Simulation summary

With DFT-r2SCAN, we obtain for monoclinic Ga2InAg3S6 [C2/m, No. 12] an ω_max(Γ) of the simulation cell of 393.0 cm^-1 and a ΔH_mix relative to AgGaS2 (R-3m) and AgInS2 (R-3m) of 7.751 meV per atom.
With DFT-r2SCAN, we obtain for orthorhombic Mn2TaTi2 [Cmcm, No. 63] a DOS at the Fermi level of 0.54 per eV per atom.
Calculations on CuO [P2/m] with r2SCAN+U yield a net spin moment of 0.00 μB/atom.
With DFT-r2SCAN, we obtain for perovskite GaHoO3 (remark: 4f levels left out) a convex hull distance ΔE_hull of 27 meV per atom and a crystallographic density Dx of 8.66 g/cm^3.
Calculations on TmMgAgSb2 [P3m1] with DFT-HSE06 (remark: 4f levels left out) yield a calculated direct gap Eg^dir of 1.43 eV and a calculated Eg (with SOC) of 0.33 eV.
With r2SCAN+rVV10, we obtain for CuZn2AlTe4 [I-42m] (at 300 K) a median MFP of heat-carrying phonons of 220 nm, a median group velocity vg of the heat carriers of 2.0 km s⁻¹ and a median heat-carrier lifetime of 110 ps.
Calculations on orthorhombic TaNa2KS4 [Pmn21, No. 31] with r2SCAN+rVV10 yield an E_coh with spin-orbit coupling of 4.27 eV per atom.
Calculations on Sc3NbN4 [Cmmm] with DFT-r2SCAN yield a niobium electric field gradient (Vzz) of 2.47 ×10²¹ V/m², an asymmetry parameter η of the Nb EFG tensor of 0.18, an unsigned quadrupole coupling constant (QCC) of Nb of 19.1 MHz and a highest nuclear quadrupole resonance frequency of niobium of 3.18 MHz.
Calculations on HfIr3(111) [Pm-3m]/BeSiN2(100) [Pna21] with r2SCAN+rVV10 (remark: this method failed a lab check: work of separation) yield a work of separation per unit area of 3.57 J/m².
Calculations on BaCoIrP2 [I-4m2] with DFT-r2SCAN yield an imaginary dielectric function ε2 (interband only) at 0.5 eV of 18, an imaginary dielectric function ε2 (interband only) at 0.75 eV of 14, an imaginary dielectric function ε2 (interband only) at 1 eV of 17, an imaginary dielectric function ε2 (interband only) at 1.25 eV of 20, an imaginary dielectric function ε2 (interband only) at 1.5 eV of 18 and an imaginary dielectric function ε2 (interband only) at 2 eV of 11.
With DFT-PBEsol, we obtain for Ba2O2Te [C2/m] a vt (polycrystal) of 2.027 km s⁻¹ and an elastic Debye temperature θD of 229.8 K.
With DFT-r2SCAN, we obtain for SbP4O12 [P21] a 5s-projected electron count per Sb site in the occupied bands of 1.4, a centroid of the occupied Sb 5s PDOS (E_VBM = 0) of -7.26 eV, a 5p-projected electron count per Sb site in the occupied bands of 1.2, a centroid of the occupied Sb 5p PDOS (E_VBM = 0) of -7.27 eV, a 3p-projected electron count per P site in the occupied bands of 1.0 and a centroid of the occupied P 3p PDOS (E_VBM = 0) of -6.91 eV.